* LaPt2Y in Amm2, (001) in-plane biaxial strain of -0.8%: HSE06 lowest optical phonon at the zone centre (negative if imaginary) 68.12 cm⁻¹